DFT results

hexagonal Sc₃Ni₇B₂ [P6₃/mmc], (112̄3) face, no spin by PBEsol → surface energy γ 2.4 J/m²
orthorhombic AgCu₅ [Amm2], (110) face, 4.4 Å film by PBEsol → surface energy γ 1.6 J/m²
tetragonal CuAlBPN₄ [I4̄], (100) face by r2SCAN → surface energy γ 2.4 J/m²
rhombohedral MgTiN₂ [R3̄m], (101̄4) face by r2SCAN+rVV10 → surface energy γ 1.4 J/m²
Mg2ZnS3 [Cmc21], (110) surface by r2SCAN+rVV10 → surface energy γ 0.7 J/m²
MnFe2 [Fd-3m], (210) surface by r2SCAN → surface energy γ 2.2 J/m²
tetragonal TiNi₂Si₂ [P4/nmm], (100) face, 5.4 Å film by MACE-MPA-0 (machine-learned potential) → surface energy γ 1.9 J/m²
hexagonal SrCuSb [P6₃/mmc], (112̄0) face, 8.9 Å film by PET-OMat-S (machine-learned potential) → surface energy γ 0.7 J/m²
trigonal TiCo₂P₂ [P3̄m1], (112̄0) face, 5.4 Å film by PET-OMat-S (machine-learned potential) → surface energy γ 1.8 J/m²
indium monoarsenide, (110) face, top layer InAs, then InAs by r2SCAN+rVV10 → surface energy γ 0.7 J/m² [measured: surface energy 0.43 J/m² (single crystal, (110) face, indentation)]
TlBiP2S6 [P21], (001) surface by r2SCAN+rVV10 → surface energy γ 0.3 J/m²
orthorhombic RhTaO₄ [Cmmm], (010) face by r2SCAN → surface energy γ 0.9 J/m²
cubic Li₂CuSb [F4̄3m], (111) face by r2SCAN (remark: may be polar) → surface energy γ 0.6 J/m²
As4S10 [R3c], (11-20) surface by r2SCAN → surface energy γ 0.0 J/m²
SrCu3O4 [Cmmm], (001) surface, ending in half a plane of Sr over Cu3O4 by r2SCAN → surface energy γ 0.7 J/m²
orthorhombic Mo₆B₅ [Amm2], (311) face by PBEsol → surface energy γ 3.1 J/m²
hexagonal CaGa₂As₂ [P6₃/mmc], (101̄1) face, top layer a half layer of CaGa₂, then Ga by r2SCAN → surface energy γ 0.8 J/m²
orthorhombic dibismuth tritelluride [Pnma], (201) face by r2SCAN+rVV10 (remark: perhaps lowered by a distortion) → surface energy γ 0.3 J/m²
tetragonal Mn₇Ni₉ [I4/mmm], (100) face by r2SCAN → surface energy γ 2.3 J/m²
Y3Ni2RhSb3 [Imm2], (110) surface, no spin by PBEsol → surface energy γ 1.4 J/m²
triclinic ordered Ge₀.₀₆₂₅Si₀.₉₃₇₅ [P1̄], (131) face, top layer GeSi₁₅, then GeSi₁₅ by r2SCAN → surface energy γ 1.6 J/m²
orthorhombic NpPt [Cmcm], (001) face, top layer NpPt, then NpPt by r2SCAN → surface energy γ 1.3 J/m²
trigonal Cr₂B₅ [P3̄m1], (011̄2) face by r2SCAN → surface energy γ 2.5 J/m²
orthorhombic CaAcGe₃ [Cmcm], (010) face by r2SCAN → surface energy γ 0.5 J/m²